[GGA-PBEsol] intermetallic SrBa2Zn2Ga2 (R-3m): bulk modulus K = 18 GPa
[r2SCAN+U] NiMn3Am4O12 (P-1): net spin moment = 0.5 μ_B/atom
[r2SCAN+rVV10] Ti3C2O2 (R-3m): calculated energy gap = 0.0 eV
[r2SCAN+rVV10] Na8As2Po (Immm): electron effective mass along b = 0.10 m_0, electron m* (∥ a) = 0.11 m_0, electron effective mass along [001] = 0.12 m_0
[r2SCAN+U] ZnMnFe4O8 (F-43m), at 600 K: cubic-to-harmonic force ratio in percent at classical thermal displacements = 24, Γ_4ph as a percentage of Γ_total for heat-carrying phonons = 9, percentage of lattice thermal conductivity from wave-like tunnelling = 8
[r²SCAN] strontium tantalum oxide Sr3Ta4O12 (Im-3): calculated density = 7.68 g/cm³, decomposition energy (negative if stable) = 25 meV/atom, cohesive energy (E_coh) = 6.95 eV per atom, Fermi-level density of states = 0.18 per eV per atom
[r²SCAN] intermetallic Nb2Co2InBi (I-42d): Pugh's ductility index (B/G) = 2.19, longitudinal sound velocity = 5.10 km/s, shear-wave speed c_s = 2.72 km/s, Debye-averaged speed of sound = 3.03 km/s, Debye temperature = 345 K, minimum lattice thermal conductivity = 0.86 W/(m·K)
[r²SCAN] ErMn2Si2 (I4/mmm): optical absorption per unit volume of a small spherical particle in water between 400 and 700 nm = 15 μm²/μm³, optical absorption per unit volume of a small spherical particle in water between 700 and 1350 nm = 5.2 μm²/μm³
[r²SCAN] YbSn3 (Pm-3m): tin 5p occupation number per atom = 2.4, Sn 5p-band center vs. E_F (occupied states) = -3.14 eV
[r²SCAN] CuGa2AsSe2 (I-4m2), self-trapped electron (remark: no self-trapped carrier was found): E_trap = 0.00 eV
[r²SCAN] silver cobalt sulfide AgCo2S4 (Fd-3m): shear modulus of elasticity = 30.1 GPa, Young's modulus (Y) = 82.8 GPa, Poisson's ratio ν = 0.38, calculated density = 5.14 g/cm³, hydrostatic bulk modulus = 111 GPa, A^U = 0.01
[r2SCAN+rVV10] C6H14N8O2 (C2/c): E_form = -0.2 eV per atom